When Mg₂HgCdSe₄ (P3m1, trigonal) is calculated with hybrid DFT (HSE06), the unit cell volume is 222.3 Å³ and the number of formula units Z is 1. When FeTaO4 (C2/m) is calculated with PET-OMat-S (machine-learned potential), the unit cell volume is 315.9 Å³, the number of atoms in the cell is 24 and the volume per atom is 13.16 Å³. When TmFe2Si2 (I4/mmm) is calculated with DFT (PBEsol), the unit cell volume is 143.6 Å³ and the number of atoms in the cell is 10. When Sr₂Ag₂ZrSe₄S (Cm, monoclinic) is calculated with DFT (PBEsol), the unit cell volume (Z = 2) is 479.6 Å³ and the volume per atom is 23.98 Å³. We ran PET-OMat-S (machine-learned potential) on TiMoCo₄ (Pmma, orthorhombic) and found that its unit cell volume is 145.2 Å³ and its number of formula units Z is 2. We ran DFT (r2SCAN) on La2Au (Pnma) and found that its unit cell volume is 367.3 Å³ and its number of atoms in the cell is 12. We ran PET-MAD-S 1.6 (machine-learned potential) on WTiO₄ (Pmma, orthorhombic) and found that its unit cell volume (12 atoms) is 135.4 Å³. When Li₂BiAsO₆ (C2, monoclinic) is calculated with hybrid DFT (HSE06), the unit cell volume (20 atoms) is 225.2 Å³. We ran r2SCAN+rVV10 on YHSe₂ (Pmn2₁, orthorhombic) and found that its unit cell volume (Z = 2) is 193.3 Å³. When YAgZn3 (Cmcm) is calculated with DFT (r2SCAN), the unit cell volume (Z = 4) is 372.2 Å³. When TaNb2N3 (Amm2) is calculated with optB88-vdW, the unit cell volume (Z = 2) is 132.4 Å³. When rock-salt titanium(IV) carbide is calculated with PET-OMATPES (a learned potential that was trained on r2SCAN), at its own relaxed structure and not DFT's, the unit cell volume (8 atoms) is 81.28 Å³. When scheelite-type sodium metaperiodate (I4₁/a, tetragonal) is calculated with revPBE, the unit cell volume (Z = 4) is 399.4 Å³. We ran DFT (r2SCAN) on MoNi₂Zn (P4/mmm, tetragonal) and found that its unit cell volume is 48.88 Å³ and its number of atoms in the cell is 4. When TiGeTe (P4/nmm, tetragonal) is calculated with DFT (r2SCAN), the unit cell volume is 130.4 Å³ and the number of atoms in the cell is 6. We ran DFT (PBEsol) on TiAlSb (P4/nmm) and found that its unit cell volume is 113.7 Å³ and its number of atoms in the cell is 6. We ran DFT (r2SCAN) on YNiAl₂ (Cmcm, orthorhombic) and found that its unit cell volume is 283.5 Å³ and its number of formula units Z is 4. We ran DFT (r2SCAN) on Rb₂Mn₂Co₂H₁₃ (Imm2, orthorhombic) and found that its unit cell volume (Z = 2) is 348.8 Å³. When WTaMoNi₅ (Cm, monoclinic) is calculated with DFT (r2SCAN), the unit cell volume (Z = 2) is 201.8 Å³ and the volume per atom is 12.61 Å³. We ran DFT (PBEsol) on PbZrO₃ (lead(II) zirconate) (Cm, monoclinic) and found that its unit cell volume (Z = 4) is 286.5 Å³. When 1T-zirconium disulphide (P3̄m1, trigonal) is calculated with OFR2, the unit cell volume is 69.24 Å³ and the number of formula units Z is 1. We ran PET-OMat-S (machine-learned potential) on ordered Sn₀.₂Ge₀.₈Se₀.₄Te₀.₆ (Cm, monoclinic) and found that its unit cell volume is 554.4 Å³ and its number of atoms in the cell is 20. We ran DFT (PBE) on CdZnS2 (P-4m2) and found that its unit cell volume is 91.52 Å³ and its number of formula units Z is 1. When VPd₃ (P4/mmm, tetragonal) is calculated with vdW-DF3-opt2, the unit cell volume is 57.57 Å³ and the number of formula units Z is 1. When rhombohedral elemental antimony is calculated with LAK (remark: it relaxed far from the starting structure), the unit cell volume (hexagonal axes) is 224.8 Å³ and the number of atoms in the cell is 6. When wurtzite AlN (P63mc) is calculated with r2SCANh, the unit cell volume (Z = 2) is 41.36 Å³. When BaAuAlGe2 (I4mm) is calculated with HSEsol+SOC, the unit cell volume is 218.6 Å³ and the number of atoms in the cell is 10. We ran r2SCAN+rVV10 on Ga₂GeTe (Pmc2₁, orthorhombic) and found that its unit cell volume (8 atoms) is 209.0 Å³. When WAg (Cmmm, orthorhombic) is calculated with AM05, the unit cell volume (4 atoms) is 64.62 Å³. We ran DFT (r2SCAN) on PtIr3Al4 (Im-3m) and found that its unit cell volume (Z = 2) is 218.8 Å³ and its volume per atom is 13.67 Å³. When Mg₂CdSe₃ (Cc, monoclinic) is calculated with DFT (PBEsol), the unit cell volume is 642.5 Å³ and the number of atoms in the cell is 24. We ran DFT (PBEsol) on NiAg (Pm3̄m, cubic) and found that its unit cell volume (Z = 1) is 26.93 Å³ and its volume per atom is 13.46 Å³.